Computed values

| Compound | Symmetry | Theory | Result |
|---|---|---|---|
| Y4CoAg3 | P4/mmm | DFT (r2SCAN) | states at the Fermi level per eV per atom of its element (Y 4d) 0.81; states at the Fermi level per eV per atom of its element (Co 3d) 0.36; states at the Fermi level per eV per atom of its element (Ag 4d) 0.068 |
| AlVO<sub>3</sub> | P2<sub>1</sub>/m, No. 11 | r2SCAN+U | highest phonon frequency 905 cm-1; highest longitudinal phonon frequency at gamma 892 cm-1; mean phonon frequency 452 cm-1; Debye temperature of the mean phonon frequency 867 K; widest phonon gap 14 cm-1; zero point energy 84.1 meV/atom |